Simulation summary

At the r²SCAN shifted to the HSE06 gap level, K3MnH6 (Fm-3m) shows a direct optical absorption coefficient α at λ = 589 nm of 0.00 per μm and an ideal solar conversion efficiency of a 0.5 micron thick PV cell without phonon-assisted absorption of 0.7 %.
At the r²SCAN shifted to the HSE06 gap + SOC level, Tl3NbSe4 (I-43m) shows a direct optical absorption coefficient α at λ = 589 nm of 0.00 per μm and an ideal solar conversion efficiency of a 0.5 micron thick PV cell without phonon-assisted absorption of 11.2 %.
At the r²SCAN+rVV10 shifted to the HSE06 gap level, Er6IrI10 (P-1) (remark: 4f levels left out) shows a direct optical absorption coefficient α at λ = 589 nm of 11 per μm.
According to r²SCAN+U shifted to the HSE06 gap, Ra2CeUO6 (Fm-3m) has a direct optical absorption coefficient α at λ = 589 nm of 0.00 per μm and an ideal solar conversion efficiency of a 0.5 micron thick PV cell without phonon-assisted absorption of 2.4 %.
At the r²SCAN+rVV10 shifted to the HSE06 gap level, Gd3Au3Bi4 (I-43d) shows a direct optical absorption coefficient α at λ = 589 nm of 81 per μm and an ideal solar conversion efficiency of a 0.5 micron thick PV cell without phonon-assisted absorption of 20.3 %.
According to r²SCAN+rVV10 shifted to the HSE06 gap, Hg3MnTe4 (P-43m) has a direct optical absorption coefficient α at λ = 589 nm of 15 per μm and an ideal solar conversion efficiency of a 0.5 micron thick PV cell without phonon-assisted absorption of 24.9 %.
According to r²SCAN+rVV10 shifted to the HSE06 gap, Cs2KRhI6 (Fm-3m) has a direct optical absorption coefficient α at λ = 589 nm of 0.00 per μm and an ideal solar conversion efficiency of a 0.5 micron thick PV cell without phonon-assisted absorption of 11.6 %.
According to r²SCAN+rVV10 shifted to the HSE06 gap, Cs2TeAt6 (Fm-3m) has a direct optical absorption coefficient α at λ = 589 nm of 30 per μm and an ideal solar conversion efficiency of a 0.5 micron thick PV cell without phonon-assisted absorption of 22.5 %.
According to r²SCAN shifted to the HSE06 gap, BiCoSe (P213) has a direct optical absorption coefficient α at λ = 589 nm of 60 per μm and an ideal solar conversion efficiency of a 0.5 micron thick PV cell without phonon-assisted absorption of 25.4 %.
At the r²SCAN shifted to the HSE06 gap level, Cu6GeMoS8 (F-43m) shows a direct optical absorption coefficient α at λ = 589 nm of 49 per μm and an ideal solar conversion efficiency of a 0.5 micron thick PV cell without phonon-assisted absorption of 17.4 %.
According to r²SCAN+rVV10 shifted to the HSE06 gap, Ag3InTiS4 (P-43m) has a direct optical absorption coefficient α at λ = 589 nm of 0.00 per μm and an ideal solar conversion efficiency of a 0.5 micron thick PV cell without phonon-assisted absorption of 5.7 %.
According to r²SCAN+U shifted to the HSE06 gap, RaSrBiFeO6 (F-43m) has a direct optical absorption coefficient α at λ = 589 nm of 0.60 per μm and an ideal solar conversion efficiency of a 0.5 micron thick PV cell without phonon-assisted absorption of 12.8 %.
At the r²SCAN shifted to the HSE06 gap level, half-Heusler TaIrSn shows a direct optical absorption coefficient α at λ = 589 nm of 0.00 per μm and an ideal solar conversion efficiency of a 0.5 micron thick PV cell without phonon-assisted absorption of 9.8 %.
According to r²SCAN shifted to the HSE06 gap, LiRa2AmO6 (Fm-3m) has a direct optical absorption coefficient α at λ = 589 nm of 0.00 per μm and an ideal solar conversion efficiency of a 0.5 micron thick PV cell without phonon-assisted absorption of 11.3 %.